{"formula": "SrGeN2", "sg": "Pbca", "xc": "r²SCAN", "electron effective mass along a [m₀]": 0.30, "electron effective mass m_e* along the b direction [m₀]": 0.31, "electron effective mass along c [m₀]": 0.35}
{"formula": "NbWRh₆", "sg": "P6̄m2", "xc": "r²SCAN", "Nb 4d projected DOS at the Fermi level (states/eV per Nb atom)": 0.22, "W 5d projected DOS at the Fermi level (states/eV per W atom)": 0.31, "Rh 4d projected DOS at the Fermi level (states/eV per Rh atom)": 0.66}
{"formula": "K2Ce(NO3)6", "sg": "P21/c", "xc": "r²SCAN", "number of 2p electrons per nitrogen atom in filled states": 1.8, "occupied N 2p band centre relative to the VBM [eV]": -7.32, "number of 2p electrons per oxygen atom in filled states": 4.4, "occupied O 2p band centre relative to the VBM [eV]": -2.75}
{"formula": "Sr₂HgF₆", "sg": "Immm", "xc": "HSE06", "theoretical band gap [eV]": 5.0}
{"formula": "Cu₃SnS₄", "sg": "I4̄2m", "xc": "r²SCAN", "Cu 3d projected DOS at the Fermi level (states/eV per Cu atom)": 0.60, "Sn 5s projected DOS at the Fermi level (states/eV per Sn atom)": 0.012, "Sn 5p projected DOS at the Fermi level (states/eV per Sn atom)": 0.042, "S 3p projected DOS at the Fermi level (states/eV per S atom)": 0.47}
{"formula": "CdBeS₂", "sg": "I4̄2d", "xc": "r2SCAN shifted to the HSE06 gap", "long-wavelength limit of the optical refractive index n_∞": 2.30, "high-frequency dielectric constant ε_∞": 5.28, "n at 589 nm": 2.39, "zero-frequency electronic birefringence Δn(0)": 0.076, "birefringence value (Δn) at λ = 589 nm": 0.087, "Abbe's number": 20}
{"formula": "BaZnMn₂F₈", "sg": "P2/m", "xc": "r2SCAN+U", "magnetic moment [μ_B/atom]": 0.0}
{"formula": "La₃Ni₂IrZn₃", "sg": "P6̄2m", "xc": "r²SCAN", "number of 5d electrons per iridium atom in filled states": 8.4, "centre of gravity of the occupied Ir 5d states with respect to the Fermi energy [eV]": -2.35, "number of 3d electrons per zinc atom in filled states": 9.9, "centre of gravity of the occupied Zn 3d states with respect to the Fermi energy [eV]": -7.19}